Calculated properties

[HSE06+BSE] PdPtSe₂O₆ (space group P-1), -2% uniaxial strain parallel to [001]: lowest bright exciton energy = 2.359 eV